DFT results

r2SCAN shifted to the HSE06 gap run on Re4Si7 in Cm finished: theoretical absorption threshold measured from the band-gap energy = 0.47 eV, direct optical absorption onset E_onset at 10 μm⁻¹ = 2.07 eV, direct optical absorption coefficient α at λ = 589 nm = 11 per μm, ideal PCE at 0.5 μm absorber thickness (direct transitions only) = 11.2 %
r2SCAN+U+rVV10 shifted to the HSE06 gap run on CuFeICl3 in P1 finished: theoretical absorption threshold measured from the band-gap energy = 0.13 eV, direct optical absorption onset E_onset at 10 μm⁻¹ = 2.12 eV, direct optical absorption coefficient α at λ = 589 nm = 7.1 per μm, ideal PCE at 0.5 μm absorber thickness (direct transitions only) = 19.1 %
r2SCAN+rVV10 shifted to the HSE06 gap run on Ca₂TeSe in No. 166 finished: theoretical absorption threshold measured from the band-gap energy = 0.98 eV, direct optical absorption onset E_onset at 10 μm⁻¹ = 3.63 eV, direct optical absorption coefficient α at λ = 589 nm = 0.00 per μm, ideal PCE at 0.5 μm absorber thickness (direct transitions only) = 1.5 %
r2SCAN shifted to the HSE06 gap run on Zn2In2O5 in P63/mmc finished: theoretical absorption threshold measured from the band-gap energy = 0.09 eV, direct optical absorption onset E_onset at 10 μm⁻¹ = 3.41 eV, direct optical absorption coefficient α at λ = 589 nm = 0.00 per μm, ideal PCE at 0.5 μm absorber thickness (direct transitions only) = 11.4 %